- In3Ga4Sb3As4 [R3m]: PET-MAD-S 1.6 (machine-learned potential) cell volume V (hexagonal axes, 42 atoms) 1170 Å³, volume per atom 27.85 Å³
- Zr2Ni2Si [Immm]: PET-OMat-S (machine-learned potential) cell volume V (10 atoms) 155.7 Å³, volume per atom 15.57 Å³
- NbReSSe3 [P3m1]: PBE+D3(BJ) cell volume V 117.9 Å³, number of formula units Z 1, volume per atom 19.65 Å³
- B4NPAs2 [Pm]: HSE06 cell volume V 87.68 Å³, number of atoms in the cell 8, volume per atom 10.96 Å³
- AuInHfF6 [Fmmm]: r2SCAN cell volume V (72 atoms) 1108 Å³
- CdI2-type SnSe2: optB88-vdW cell volume V 82.05 Å³, number of formula units Z 1, volume per atom 27.35 Å³
- AgZnInSe3 [I-42d]: r2SCAN+rVV10 cell volume V (48 atoms) 1236 Å³
- V2GeO6 [C2/m]: r2SCAN cell volume V (18 atoms) 183.2 Å³
- RhSi [Pnma]: PET-OMat-S (machine-learned potential) cell volume V 112.0 Å³, number of atoms in the cell 8
- GaSCl [R3m]: r2SCAN+D3(BJ) cell volume V (hexagonal axes) 208.6 Å³, number of formula units Z 3
- calcium ferrite-type SrIn2O4: r2SCAN cell volume V (28 atoms) 372.1 Å³, volume per atom 13.29 Å³
- Al2B2N3P [Pmm2]: rev-vdW-DF2 cell volume V 94.65 Å³, number of formula units Z 1
- CaScPO [Pmma]: MACE-MPA-0+D3(BJ) (machine-learned potential) cell volume V (Z = 2) 149.7 Å³, volume per atom 18.71 Å³
- Si2O3F2 [I-42d]: r2SCAN cell volume V (56 atoms) 1426 Å³
- infinite-layer LaNiO2: PBE+U cell volume V (Z = 1) 54.64 Å³
- Mg4Ga2N [I41/amd]: r2SCAN cell volume V 451.3 Å³, number of formula units Z 4
- Ni2SiTe4 [I4/mmm]: r2SCAN+rVV10 cell volume V (14 atoms) 327.0 Å³
- Ca3AgMg2 [P4/mmm]: HSEsol cell volume V 173.2 Å³, number of atoms in the cell 6
- Ca3MgO [Pm-3m]: OFR2 cell volume V (Z = 1) 119.4 Å³
- Li2ScRuO6 [Fm-3m]: PBEsol cell volume V 469.2 Å³, number of atoms in the cell 40
- NbAu7 [Fm-3m]: HSE06 cell volume V (Z = 4) 564.3 Å³
- K2PbClF6 [Fm-3m]: LDA cell volume V 764.6 Å³, number of atoms in the cell 40
- CaInI3 [P21/m]: r2SCAN+rVV10 cell volume V (10 atoms) 408.4 Å³, volume per atom 40.84 Å³
- Zr6Ni7Al16 [Fm-3m]: r2SCAN cell volume V (116 atoms) 1735 Å³